Ba2HfO4 [I4/mmm], O vacancy, site 4e at 0 0 0.16, in the growth that favours it most
functional: r²SCAN with HSE06 band edges
remark: further charges may be stable
formation energy with Fermi level in mid gap: -1.08 eV

ordered Hg0.25Zn0.75Te [Pmn21], zinc-on-mercury antisite defect, under the most favorable growth conditions for the defect
functional: r²SCAN+rVV10 with HSE06 band edges
formation energy with Fermi level in mid gap: 0.05 eV

SnBi12O20 [I23], nitrogen substituting for oxygen, Wyckoff position 8c at (0.39, 0.39, 0.39), growth conditions giving the defect its lowest formation energy
functional: r²SCAN with HSE06 band edges
remark: further charges may be stable
formation energy with Fermi level in mid gap: 2.88 eV

Ba2CaAl2As4 [C2/m], O on As's site, site 4i at 0.47 0 0.25, in the growth that favours it most
functional: r²SCAN+rVV10 with HSE06 band edges
formation energy with Fermi level in mid gap: 1.12 eV

beta-C2S [P21/c], lanthanum substituting for calcium, Wyck. 4e, frac. coords 0.02 0.0 0.3, defect's lowest-energy growth limit
functional: r²SCAN with HSE06 band edges
remark: further charges may be stable
formation energy with Fermi level in mid gap: -0.45 eV

AgBiS2 [R-3m], interstitial S, in the growth that favours it most
functional: r²SCAN with HSE06 band edges
formation energy with Fermi level in mid gap: 1.03 eV

HfScCuSe4 [Imma], hafnium-on-scandium antisite defect, under the most favorable growth conditions for the defect
functional: r²SCAN with HSE06 band edges
remark: further charges may be stable
formation energy with Fermi level in mid gap: -0.03 eV

ordered Mg0.2Zn0.8S [P3m1], nitrogen substituting for sulfur, 1a position (0, 0, 0.13), optimal growth conditions for forming this defect
functional: r²SCAN with HSE06 band edges
remark: further charges may be stable
formation energy with Fermi level in mid gap: 1.63 eV

SbO2F [Cc], hydrogen interstitial, in equilibrium with the competing phases the host would decompose into
functional: r²SCAN with HSE06 band edges
remark: further charges may be stable
formation energy with Fermi level in mid gap: -0.27 eV

NbCuS3 [Pnma], sulfur interstitial, under the most favorable growth conditions for the defect
functional: r²SCAN with HSE06 band edges
remark: further charges may be stable
formation energy with Fermi level in mid gap: 1.56 eV

FeSi-type RuGe, aluminum substituting for germanium, under the most favorable growth conditions for the defect
functional: r²SCAN with HSE06 band edges
formation energy with Fermi level in mid gap: 0.17 eV

In2BaO4 [P21/c], vacant oxygen site, Wyck. 4e, frac. coords 0.09 0.69 0.45, defect's lowest-energy growth limit
functional: r²SCAN with HSE06 band edges
formation energy with Fermi level in mid gap: -1.05 eV

Al4CdAs4Se [R3m], hydrogen interstitial, under the most favorable growth conditions for the defect
functional: r²SCAN with HSE06 band edges
formation energy with Fermi level in mid gap: 1.82 eV

PtDySb [F-43m], selenium substituting for antimony, under the most favorable growth conditions for the defect
functional: r²SCAN with HSE06 band edges
formation energy with Fermi level in mid gap: 1.68 eV

ZrPO4F [C2/c], fluorine interstitial, under the most favorable growth conditions for the defect
functional: r²SCAN with HSE06 band edges
formation energy with Fermi level in mid gap: 0.41 eV

Ba2Si (dibarium silicide) [Pnma], carbon substituting for silicon, under the most favorable growth conditions for the defect
functional: r²SCAN with HSE06 band edges
remark: further charges may be stable
formation energy with Fermi level in mid gap: 1.48 eV

CuLiO [I4/mmm], vacant copper site, under the most favorable growth conditions for the defect
functional: r²SCAN with HSE06 band edges
remark: further charges may be stable
formation energy with Fermi level in mid gap: 0.85 eV

Pb4O(BO3)(PO4) [P21/c], Pb vacancy, site 4e at 0.27 0.51 0.77, in the growth that favours it most
functional: r²SCAN with HSE06 band edges
remark: further charges may be stable
formation energy with Fermi level in mid gap: 0.82 eV

Sn3TiO8 [Immm], tin-on-titanium antisite defect, under the most favorable growth conditions for the defect
functional: r²SCAN with HSE06 band edges
remark: Its formation energy is below zero at every Fermi level, so either the crystal takes up this defect in bulk, or a competing phase that would limit it isn't listed
formation energy with Fermi level in mid gap: -0.29 eV

Sb8Se3S9 [P-1], Sn on Sb's site, site 2i at 0.14 0.82 0.53, in the growth that favours it most
functional: r²SCAN+rVV10 with HSE06 band edges
formation energy with Fermi level in mid gap: 0.29 eV

Li4InAsO6 [C2], Li on In's site, in the growth that favours it most
functional: r²SCAN with HSE06 band edges
formation energy with Fermi level in mid gap: 0.00 eV

Ti2ZrMg3N6 [C2/m], vacant nitrogen site, Wyckoff position 8j (0.25, 0.17, 0.27), chemical potential limit giving the lowest defect formation energy
functional: r²SCAN with HSE06 band edges
remark: further charges may be stable; By its imaginary polar vibration the perfect crystal would distort at 0 K, and these numbers are for the undistorted form
formation energy with Fermi level in mid gap: -0.74 eV

SrSeO3 (strontium selenite) [P21/m], erbium substituting for strontium, under the most favorable growth conditions for the defect
functional: r²SCAN with HSE06 band edges
formation energy with Fermi level in mid gap: 1.08 eV

BaZn2P2O8 [P21/c], oxygen interstitial, under the most favorable growth conditions for the defect
functional: r²SCAN with HSE06 band edges
formation energy with Fermi level in mid gap: 2.82 eV

Ti3GeO8 [C222], hydrogen interstitial, under the most favorable growth conditions for the defect
functional: r²SCAN with HSE06 band edges
remark: further charges may be stable
formation energy with Fermi level in mid gap: -0.40 eV

AlSiP3 [Pnma], vacant silicon site, under the most favorable growth conditions for the defect
functional: r²SCAN with HSE06 band edges
formation energy with Fermi level in mid gap: 2.25 eV

PbIBr (lead bromoiodide) [Pnma], oxygen substituting for bromine, under the most favorable growth conditions for the defect
functional: r²SCAN+rVV10 with HSE06 band edges
formation energy with Fermi level in mid gap: 0.85 eV

AgK2Sb3O9 [Pn-3], strontium substituting for silver, under the most favorable growth conditions for the defect
functional: r²SCAN with HSE06 band edges
formation energy with Fermi level in mid gap: 0.74 eV

Ga2Ca3P4 [C2/c], magnesium substituting for gallium, under the most favorable growth conditions for the defect
functional: r²SCAN with HSE06 band edges
formation energy with Fermi level in mid gap: 0.10 eV

YSbS3 [P21/m], interstitial Sb, in the growth that favours it most
functional: r²SCAN+rVV10 with HSE06 band edges
remark: further charges may be stable
formation energy with Fermi level in mid gap: 1.67 eV

HfZrO4 [P21], Al on Zr's site, in the growth that favours it most
functional: r²SCAN with HSE06 band edges
remark: further charges may be stable
formation energy with Fermi level in mid gap: 0.93 eV

DyRbO2 [R-3m], hydrogen interstitial, under the most favorable growth conditions for the defect
functional: r²SCAN with HSE06 band edges
formation energy with Fermi level in mid gap: 1.07 eV